trigonal HgMnS2 (space group P3m1) / LDA / electronic density of states near the Fermi level (within about 0.4 eV): 0.347 states/eV per atom / spin polarization ratio near the Fermi energy: -46.17 % / maximum site-projected spin moment: 4.129 μ_B
trigonal In6N3PAs2 (space group P31m) / HSE06 / electronic density of states near the Fermi level (within about 0.4 eV): 0.099 states/eV per atom
tetragonal AlW2 (space group I4/mcm) / PBEsol / electronic density of states near the Fermi level (within about 0.4 eV): 0.676 states/eV per atom / highest Γ-point phonon frequency of the simulation cell: 553.1 cm^-1
monoclinic Co2Zr8N (space group C2/m) / r2SCAN (remark: doubtful: the average over energy may be far from the value at the Fermi level itself, and can even change the other way) / electronic density of states near the Fermi level (within about 0.4 eV): 0.889 states/eV per atom